DFT results

Crystal, Space group, Method, Remark, Magnetic moment [μB per formula unit]
V3ZnO6, Cmmm, PBE+U, another spin order may be lower, 5.0
SrSF, Cmce, r2SCAN meta-GGA, -, 0.00
Sr2HfS4, Pbam, HSE06 hybrid DFT, -, 0.00
Ta2V2C3, C2/m, revTPSS, -, 0.00
Sc4Co3Cd3, P4/mmm, r2SCAN meta-GGA, -, 0.00
SrScSb, P4/nmm, r2SCAN+rVV10, -, 1.73
Rb3NiCl5, C2/m, r2SCAN+U, -, 0.00
BaFe4Ti2O11, C2/c, r2SCAN+U, -, 0.00
Mg2CdTeSe2, Cmc21, B3LYP, -, 0.00
LiSc6HfTa2C6Cl6, C2/m, r2SCAN meta-GGA, -, 0.00
Cu4Si5S8, I-4, HSE06 hybrid DFT, -, 0.00
LaZn2, Imma, r2SCAN meta-GGA, -, 0.00
Ca2CoWO6, P21/c, r2SCAN+U, -, 0.00
antifluorite dilithium sulfide, Fm-3m, DFT (PBEsol), -, 0.00
Bi4O7, Pnma, r2SCAN+rVV10, -, 0.00
Cu2InBS4, I-42m, r2SCAN meta-GGA, -, 0.00
Rb2Fe4Se3S3, Pm, HSE06 hybrid DFT, -, 0.00
Cu2VAlO4, P-3m1, MS-PBEl, another spin order may be lower, 2.0
Co5Cu, P-62m, WC, another spin order may be lower, 7.96
CaAl2ThO6, Pmma, HSE06 hybrid DFT, -, 0.00
Rb2Co3Ga13, Amm2, r2SCAN+rVV10, -, 0.00
IrZn, P-6m2, r2SCAN meta-GGA, -, 0.00
Co3Al2Si, P4/mmm, LDA+SOC, -, 0.86
Zr2GeTe, P63/mmc, r2SCAN+rVV10, -, 0.00
Cs2Tl5Br7, R-3m, r2SCAN+rVV10, -, 0.00
RbCaYF6, P-6, HSE06 hybrid DFT, -, 0.00
Hf2ZnC, P63/mmc, r2SCAN meta-GGA, -, 0.00
Fe13Ga3, Amm2, DFT (PBEsol), -, 28.06
Li2GeSe3, Cc, r2SCAN+rVV10, -, 0.00
LiInI4, I-4, r2SCAN+rVV10, -, 0.00
PaXeF9, P-1, r2SCAN+D4, -, 0.00
SrMgP2Se6, P21, r2SCAN+rVV10, -, 0.00